Simulation summary

r2SCAN+D3(BJ) gives Hf2TaTe6 (C2/m) a ⟨dNN⟩ (Ta site, 6-fold coordination) of 2.814 Å.